Calculated properties

C15 TiCo2 (space group Fd-3m) was studied in PBEsol+DMFT, where its electronic heat capacity coefficient γ equals 15.237 mJ/(mol K²).

The (11-20) surface of Co3Ag2Cu2 (space group R3m) (3.9 Å film) was studied in PBEsol+DMFT, where its electronic heat capacity coefficient γ equals 223.44 mJ/(mol K²).

NbAl (space group Cm) was studied in PBEsol+DMFT, where its electronic heat capacity coefficient γ equals 2.828 mJ/(mol K²).

Within PBEsol+DMFT, C14 Laves phase TiCr2 is found to have an electronic heat capacity coefficient γ of 4.848 mJ/(mol K²).

Within PBEsol+DMFT, TiCoAs (space group Pnma) is found to have an electronic heat capacity coefficient γ of 1.464 mJ/(mol K²).

Mo4Au3O12 (space group Im-3) (on the lattice of Mo4Cu3O12) was studied in PBEsol+DMFT, where its electronic heat capacity coefficient γ equals 19.72 mJ/(mol K²).

Within PBEsol+DMFT, a (001)-oriented surface of VW2 (space group I4/mmm) (9.2 Å film) is found to have an electronic heat capacity coefficient γ of 12.270 mJ/(mol K²).

Ru4CoAu4 (space group I4/mmm) was studied in PBEsol+DMFT, where its electronic heat capacity coefficient γ equals 86.472 mJ/(mol K²).

ScPdCu3Ni (space group R3m) (+0.5% biaxial strain in the (0001) plane) was studied in PBEsol+DMFT, where its electronic heat capacity coefficient γ equals 5.652 mJ/(mol K²).

Ti3AlN4 (space group Pm-3m) was studied in PBEsol+DMFT, where its electronic heat capacity coefficient γ equals 8.688 mJ/(mol K²).

YNiAs (space group P63/mmc) was studied in PBEsol+DMFT, where its electronic heat capacity coefficient γ equals 3.048 mJ/(mol K²).

A (001)-oriented surface of HfCoAl2 (space group Cmcm) (6.6 Å film) was studied in PBEsol+DMFT, where its electronic heat capacity coefficient γ equals 8.728 mJ/(mol K²).

Ca2CuO3 (space group Immm) (at 20 GPa) was studied in PBEsol+DMFT, where its electronic heat capacity coefficient γ equals 4.032 mJ/(mol K²).

Within PBEsol+DMFT, vanadium(IV) telluride (VTe2) (space group P63mc) is found to have an electronic heat capacity coefficient γ of 20.991 mJ/(mol K²).

Within PBEsol+DMFT, Co2Ni2Cu (space group P-3m1) is found to have an electronic heat capacity coefficient γ of 56.15 mJ/(mol K²).

Within PBEsol+DMFT, Hf2ZrMo3N6 (space group P-62m) is found to have an electronic heat capacity coefficient γ of 8.23 mJ/(mol K²).

Zn2CoSn (space group P63/mmc) was studied in PBEsol+DMFT, where its electronic heat capacity coefficient γ equals 4.016 mJ/(mol K²).

Within PBEsol+DMFT, a (110)-oriented surface of Ti3GaO (space group Cmcm) (8.9 Å film) is found to have an electronic heat capacity coefficient γ of 16.790 mJ/(mol K²).

Within PBEsol+DMFT, PdPt2Sb2 (space group R-3m) (-1% uniaxial strain along [11-20]) is found to have an electronic heat capacity coefficient γ of 4.230 mJ/(mol K²).

Within PBEsol+DMFT, CoNi2 (space group C2/m) (-1% uniaxial strain along [010]) is found to have an electronic heat capacity coefficient γ of 59.61 mJ/(mol K²).

Within PBEsol+DMFT, MgRhCo2C (space group P4/mmm) (+1.5% biaxial strain in the (001) plane) is found to have an electronic heat capacity coefficient γ of 23.295 mJ/(mol K²).

SrCo2Ge2 (space group I4/mmm) (on the lattice of SrRu2Ge2) was studied in PBEsol+DMFT, where its electronic heat capacity coefficient γ equals 25.235 mJ/(mol K²).

Within PBEsol+DMFT, MoMn2Al (space group Fm-3m) (-4.5% biaxial strain in the (001) plane, other dimensions held) is found to have an electronic heat capacity coefficient γ of 23.520 mJ/(mol K²).

Within PBEsol+DMFT, CoNi5 (space group P2/m) is found to have an electronic heat capacity coefficient γ of 132.60 mJ/(mol K²).

Within PBEsol+DMFT, LaScNi2Sn2 (space group P-3m1) is found to have an electronic heat capacity coefficient γ of 7.590 mJ/(mol K²).

Co5Ni (space group Cmmm) (-0.8% uniaxial strain along [100]) was studied in PBEsol+DMFT, where its electronic heat capacity coefficient γ equals 102.36 mJ/(mol K²).

rutile NbO2 (space group P42/mnm) (on the lattice of MoO2) was studied in PBEsol+DMFT, where its electronic heat capacity coefficient γ equals 10.731 mJ/(mol K²).

Within PBEsol+DMFT, FeZn2Al6 (space group P-62m) (+0.5% biaxial strain in the (0001) plane) is found to have an electronic heat capacity coefficient γ of 11.916 mJ/(mol K²).

Within PBEsol+DMFT, CaNi2P4 (space group Fddd) is found to have an electronic heat capacity coefficient γ of 6.608 mJ/(mol K²).

Within PBEsol+DMFT, Ni8Sn (space group I4/mmm) (+1.5% biaxial strain in the (001) plane) is found to have an electronic heat capacity coefficient γ of 83.034 mJ/(mol K²).

TaRuRhGa (space group F-43m) (on the lattice of ZrRuRhGa) was studied in PBEsol+DMFT, where its electronic heat capacity coefficient γ equals 11.916 mJ/(mol K²).

Within PBEsol+DMFT, RhNi2Pt2 (space group C2/m) is found to have an electronic heat capacity coefficient γ of 33.750 mJ/(mol K²).